Within hybrid DFT (HSE06), the hydrogen–scandium complex (Hᵢ–Sc(Hf)) in ordered Hf₀.₅Zr₀.₅O₂ [Pc] (ordered alloy structure) (remark: the host may rearrange around Sc_Hf(+1)) is found to have a binding energy (positive if they attract) (Fermi level at the host's own trapped hole's level) of 0.07 eV.
Ti3Pd3Si2Ge [P-6] was studied in DFT (PBEsol), where its volume equals 14.7 Å³ per atom.
Within DFT (r2SCAN), Ni3SnSe4 [C2] is found to have a mean Bader basin volume (Ni) of 14.3 Å³, a mean Bader basin volume (Sn) of 22.4 Å³ and a mean Bader basin volume (Se) of 26.3 Å³.
Ni₂Sb₂Tb [P4/nmm] was studied in DFT (r2SCAN), where its density equals 9.01 g/cm³.
Al₅C₃N [P6₃mc] was studied in r²SCAN+SOC (remark: The undoped crystal's own electrons and holes change the coefficient by 10 μV/K or more up to 10¹⁸ per cm³ at 900 K, and the second set's often at heavier doping and lower temperature too. Those values hang on the gap, and on giving electrons and holes the same relaxation time. r2SCAN usually makes a gap too narrow. HSE06 gives these bands a gap of 1.62 eV), where its undoped Seebeck coefficient (a, 600 K) equals -649 μV/K and its undoped Seebeck coefficient (a, 900 K) equals -438 μV/K.
S₃₂V₁₇ [P1] was studied in DFT (r2SCAN), where its largest atomic moment equals 1.74 μB and its lead of parallel spins over the best other order equals 6 meV per magnetic atom.
Ba₂O₆PtPu [C2/m] was studied in r²SCAN+U, where its energy of formation equals -2.55 eV per atom.
Within r²SCAN+rVV10, Ag₂InSe₄Sr [I4̄2m] is found to have a mean Bader basin volume (Ag) of 22.3 Å³, a mean Bader basin volume (Sr) of 19.6 Å³, a mean Bader basin volume (In) of 19.0 Å³ and a mean Bader basin volume (Se) of 30.3 Å³.
In substituting for Ta in Ta3Sn [Pm-3n] (1 in 24) was studied in HISS, where its density of states within about 0.4 eV of the Fermi level equals 0.528 states/eV per atom.
In₄Pt [Im3̄m] was studied in DFT (r2SCAN), where its volume equals 25.1 Å³ per atom.
Within DFT (r2SCAN), Ca₂Mg₃Zn₄ [Cmce] is found to have a resistivity times mean free path along worst axis of 19.7 ×10⁻¹⁶ Ω m².
Within DFT (r2SCAN), TiMo2Sn [Ama2] is found to have a colour CIELAB (L*) of 81, a colour CIELAB (a*) of 0.00, a colour CIELAB (b*) of -1 and a colour CIELAB (C*) of 1.